First-principles data

hexagonal Sc2Tc3Ru (space group P6_3/mmc) | DFT (r2SCAN) | magnetization M: 0.00 μ_B/atom
cubic LaY3Co (space group Pm-3m) | DFT (r2SCAN) | magnetization M: 0.00 μ_B/atom
orthorhombic NbCo2As3 (space group Pmn2_1) | r²SCAN+rVV10 (remark: the magnetic order is undecided) | magnetization M: 0.07 μ_B/atom
trigonal NaAc3Mn2O9 (space group P-3m1) | r²SCAN+U | magnetization M: 0.00 μ_B/atom
monoclinic Mg3SeS2 (space group Cc) | DFT (r2SCAN) | magnetization M: 0.00 μ_B/atom
MnRhPtAl (space group F-43m), (110) surface, 8.6 Å film | DFT (r2SCAN) | magnetization M: 1.12 μ_B/atom
D03 Mn3Si, under biaxial strain of +1% in the (001) plane | DFT (LDA) | magnetization M: 0.34 μ_B/atom
monoclinic Li3CuS8 (space group P2_1/c) | DFT (r2SCAN) | magnetization M: 0.11 μ_B/atom
La10Ge3Te3 (space group P-62m) | DFT (r2SCAN) | magnetization M: 0.20 μ_B/atom
Cu3Sn(PO4)4 (space group Pm) | DFT (r2SCAN) | magnetization M: 0.00 μ_B/atom
rhombohedral GaCoF6 (space group R-3) | DFT (PBEsol) | magnetization M: 0.50 μ_B/atom
rhombohedral Na3Rh3PuS8 (space group R-3m) | DFT (r2SCAN) | magnetization M: 0.00 μ_B/atom